Simulation summary

With DFT-PBEsol, we obtain for ZrTaN₂ (space group P4/mmm, No. 123) a unit cell volume of 44.36 Å³, a number of atoms in the cell of 4 and a volume per atom of 11.09 Å³.
Calculations on Ca2PtSe (space group R-3m) with DFT-r2SCAN yield a unit cell volume (hexagonal axes, 12 atoms) of 305.8 Å³.
With PET-OMat-S (machine-learned potential), we obtain for Pt5NiAs (space group P4/mmm) a unit cell volume of 110.4 Å³ and a number of atoms in the cell of 7.
Calculations on FePtAuNi (space group Pmmm, No. 47) with SevenNet-0 (machine-learned potential) (remark: not the ground state) yield a unit cell volume (Z = 1) of 56.62 Å³.
With DFT-HSE06, we obtain for Mo₂CrMn₃ (space group R3̄m, No. 166) a unit cell volume (hexagonal axes, 18 atoms) of 217.4 Å³.
Calculations on AuCu3-type ThSn₃ with PET-OMat-S (machine-learned potential) yield a unit cell volume of 108.2 Å³ and a number of formula units Z of 1.
Calculations on Li5Cu(PO4)2 (space group Pm) with r2SCAN+U yield a unit cell volume of 157.9 Å³ and a number of formula units Z of 1.
Calculations on rock-salt InP (space group Fm-3m) with MACE-MPA-0 (machine-learned potential) yield a unit cell volume of 168.8 Å³, a number of formula units Z of 4 and a volume per atom of 21.10 Å³.
With GFN1-xTB (tight binding), we obtain for Al₄PAs₃ (space group I4̄2m, No. 121) a unit cell volume of 344.8 Å³ and a number of atoms in the cell of 16.
With DFT-PBEsol, we obtain for cubic SiB₆ a unit cell volume of 69.56 Å³ and a number of atoms in the cell of 7.
Calculations on TlGeSbCl₆ (space group P312, No. 149) with DFT-HSE06 yield a unit cell volume of 296.3 Å³ and a number of formula units Z of 1.
With DFT-r2SCAN, we obtain for LiBe3O2(BO3) (space group P21) a unit cell volume of 147.8 Å³, a number of formula units Z of 2 and a volume per atom of 7.390 Å³.
With rigid-ion Morse (force field), we obtain for Si₂GeO₆ (space group C222, No. 21) a unit cell volume (18 atoms) of 268.0 Å³.
Calculations on HgF₂ (space group Cmce, No. 64) with DFT-r2SCAN yield a unit cell volume (Z = 12) of 510.5 Å³.
Calculations on Na3(NH2)2Br (space group P-1) with HSE06+D3 yield a unit cell volume of 128.7 Å³ and a number of formula units Z of 1.
With DFT-PBEsol, we obtain for cubic CdO2 (space group Pa-3) a unit cell volume (Z = 4) of 150.1 Å³ and a volume per atom of 12.51 Å³.
Calculations on SbAs₃Te₆ (space group Cm, No. 8) with r2SCAN+rVV10 yield a unit cell volume of 608.8 Å³, a number of atoms in the cell of 20 and a volume per atom of 30.44 Å³.
With DFT (LDA), we obtain for AuCNS (space group P6₃mc, No. 186) a unit cell volume of 160.1 Å³, a number of formula units Z of 2 and a volume per atom of 20.01 Å³.
Calculations on CsBrF₆ (space group R3̄m, No. 166) with PET-MAD-S 1.6+D3(BJ) (machine-learned potential) yield a unit cell volume (hexagonal axes, Z = 3) of 430.8 Å³ and a volume per atom of 17.95 Å³.
With rSCAN, we obtain for K2FeFCl4 (space group P4/mmm) (remark: not the ground state) a unit cell volume (Z = 1) of 203.3 Å³.
With DFT-r2SCAN, we obtain for ScTa₄N₅ (space group P6₃/mmc, No. 194) a unit cell volume (20 atoms) of 214.8 Å³ and a volume per atom of 10.74 Å³.
Calculations on Y12ScIn3 (space group P4/mmm) with DFT-r2SCAN yield a unit cell volume of 473.9 Å³ and a number of atoms in the cell of 16.
Calculations on Sn₂SeSO₁₀ (space group C2, No. 5) with DFT-HSE06 yield a unit cell volume (Z = 2) of 389.6 Å³.
With PET-OMAD-S+D3(BJ) (machine-learned potential), we obtain for Rh2S3 (space group R-3c) a unit cell volume (hexagonal axes) of 462.8 Å³, a number of formula units Z of 6 and a volume per atom of 15.43 Å³.